DFT results

According to HSE06, Ba4CuPt7 (P2/m) (far pair) (remark: doubtful: it includes the strain energy of another functional's geometry) has an interaction energy of the pair (negative for attraction) of 0.004 eV. At the mBEEF level, Ru7SSi8 (P1) (far pair) (remark: doubtful: it includes the strain energy of another functional's geometry) shows an interaction energy of the pair (negative for attraction) of -0.512 eV. According to PBEsol, Zr₆Si₂O₁₅F (P1) (pair in the middle configuration) has an interaction energy of the pair (negative for attraction) of -0.020 eV. At the r2SCAN level, Pd8Te7Cl (Cm) (close pair) (remark: doubtful) shows an interaction energy of the pair (negative for attraction) of -0.115 eV. At the SG4 level, Ga₈PGeAs₅Sb (P1) (pair in the far arrangement) (remark: doubtful: it includes the strain energy of another functional's geometry) shows an interaction energy of the pair (negative for attraction) of -0.168 eV. According to CHGNet 0.3.0 (machine-learned potential), ZnW8N9 (R3m) (far pair) (remark: doubtful: the cell, or its vacuum, may be too small for this result) has an interaction energy of the pair (negative for attraction) of 0.190 eV. At the GAM level, the yttrium scandium silicide Y₇ScSi₈ (Pmm2) (pair in the middle configuration) (remark: doubtful: it includes the strain energy of another functional's geometry) shows an interaction energy of the pair (negative for attraction) of -0.044 eV. At the PBEsol+D3 level, Bi3Sb3O3AsS5 (Cm) (far pair) (remark: doubtful: it includes the strain energy of another functional's geometry) shows an interaction energy of the pair (negative for attraction) of 1.084 eV. According to HSE06+D3(BJ), SbSe₁₁Cl₆ (P1) (pair in the middle configuration) (remark: doubtful: it includes the strain energy of another functional's geometry) has an interaction energy of the pair (negative for attraction) of 0.004 eV. According to PBEsol, Mg₆W₃O₁₄N (P1) (pair in the far arrangement) (remark: doubtful: the reference from which the result counts may be unsound) has an interaction energy of the pair (negative for attraction) of 0.390 eV.